When Ba6Bi2AsS (space group No. 14) is calculated with r2SCAN+rVV10, the net spin moment (with spin-orbit coupling) is 0.96 μB per formula unit. We ran r²SCAN on Ta3WMn8 (space group P1) and found that its net spin moment (with spin-orbit coupling) is 1.56 μB per formula unit. When Ca6PtBi2 (space group No. 189) is calculated with r2SCAN+rVV10, the net spin moment (with spin-orbit coupling) is 0.59 μB per formula unit. We ran r2SCAN+rVV10 on Nb3Te5 (space group P1) and found that its net spin moment (with spin-orbit coupling) is 0.27 μB per formula unit. When La3PdSn3 (space group No. 12) is calculated with r²SCAN, the net spin moment (with spin-orbit coupling) is 0.70 μB per formula unit. When CaLa2Ni3Pt6 (space group No. 166) is calculated with r²SCAN, the net spin moment (with spin-orbit coupling) is 1.67 μB per formula unit. We ran r2SCAN+U on Cs2CaPu3O12 (space group No. 2) and found that its net spin moment (with spin-orbit coupling) is 1.88 μB per formula unit. We ran r²SCAN on Ba8Ag3Au2 (space group Cmmm) and found that its net spin moment (with spin-orbit coupling) is 0.06 μB per formula unit. When Ba7Ta3O15 (space group No. 1) is calculated with r²SCAN, the net spin moment (with spin-orbit coupling) is 1.00 μB per formula unit.